We ran r2SCAN+rVV10 on Hf3Bi2Te2 in C2/m and found that its density of states at the Fermi energy is 0.62 per eV per atom.
When Ba3Cu2Zn2Sb4 in P-3m1 is calculated with r2SCAN+rVV10, the interband ε$_{2}$ at 0.5 eV is 0.32, the interband ε$_{2}$ at 0.75 eV is 0.31, the interband ε$_{2}$ at 1 eV is 0.39, the interband ε$_{2}$ at 1.25 eV is 1.3, the interband ε$_{2}$ at 1.5 eV is 5.8 and the interband ε$_{2}$ at 2 eV is 18.